intermetallic Cr5Ga (No. 12) by HSE06+D3 => conventional cell volume 161.8 Å³, number of atoms in the cell 12
Ti4Ru5Si (P4/mmm) by r2SCAN => conventional cell volume 139.8 Å³, number of atoms in the cell 10
HfCoCuGa (F-43m) by r2SCAN => conventional cell volume 227.2 Å³, number of atoms in the cell 16
CaPr2S3 (calcium praseodymium sulfide) (No. 164) by r2SCAN => conventional cell volume (6 atoms) 146.5 Å³
MnSb4 (manganese antimonide) (No. 69) by r2SCAN => conventional cell volume (Z = 4) 547.5 Å³
intermetallic Ca3PdPt8 (No. 160) by r²SCAN+rVV10 => conventional cell volume (hexagonal axes) 642.2 Å³, number of formula units Z 3, volume per atom 17.84 Å³
Ge1 O4 Sr2 (No. 11) by PBEsol => conventional cell volume (Z = 2) 217.4 Å³, volume per atom 15.53 Å³
Sc3Ni4Ge4 (scandium nickel germanide) (No. 71) by r2SCAN => conventional cell volume 335.3 Å³, number of formula units Z 2
FeCoSi (iron cobalt silicide) (No. 62) by r2SCAN => conventional cell volume (Z = 4) 132.5 Å³
Fe4Ge3 (C2/m) by r2SCAN => conventional cell volume (Z = 6) 561.5 Å³
Na2AgTlCl6 (sodium silver thallium chloride) (No. 146) by HISS => conventional cell volume (hexagonal axes, 30 atoms) 759.8 Å³, volume per atom 25.33 Å³
Au3 S1 Se3 V1 (No. 160) by HSE12s => conventional cell volume (hexagonal axes, Z = 3) 655.4 Å³
Y2ZnGe (yttrium zinc germanide) (No. 11) by r2SCAN => conventional cell volume (Z = 2) 186.5 Å³, volume per atom 23.31 Å³
Mg3Ga3N5 (magnesium gallium nitride) (No. 160) by HSE06 => conventional cell volume (hexagonal axes, 33 atoms) 388.4 Å³
intermetallic SrMg2Au (No. 63) by r2SCAN => conventional cell volume (Z = 4) 419.2 Å³, volume per atom 26.20 Å³
Al1 Cs1 O6 Si2 (No. 20) by r2SCAN => conventional cell volume (40 atoms) 659.2 Å³
Hg2STe (P3m1) by PET-OMat-S (machine-learned potential) => conventional cell volume (4 atoms) 127.6 Å³, volume per atom 31.91 Å³
ordered CdSe0.8Te0.2 (No. 139) by LDA => conventional cell volume (20 atoms) 458.0 Å³, volume per atom 22.90 Å³
hexagonal HfB2 by rev-vdW-DF2 => conventional cell volume (3 atoms) 29.59 Å³
Cr5NiTe8 (P2/m) by PET-OMat-S (machine-learned potential) => conventional cell volume 332.4 Å³, number of formula units Z 1, volume per atom 23.74 Å³
W4FeCoB4 (tungsten iron cobalt boride) (No. 12) by r2SCAN => conventional cell volume 204.1 Å³, number of atoms in the cell 20, volume per atom 10.21 Å³
BeHgZnS3 (beryllium mercury zinc sulfide) (No. 44) by r²SCAN+D4 => conventional cell volume 232.2 Å³, number of formula units Z 2
intermetallic Ba5Pb3 (No. 140) by r2SCAN => conventional cell volume (Z = 4) 1451 Å³
Ga2SeS (P-6m2) by PET-OMAD-S+D3(BJ) (machine-learned potential) => conventional cell volume 172.7 Å³, number of atoms in the cell 8, volume per atom 21.58 Å³